Computed values

| Compound | Space group | Theory | Cell volume (Z = 2) [Å³] |
|---|---|---|---|
| TcMn6Ir6 | P4/m, no. 83 | r²SCAN | 354.9 |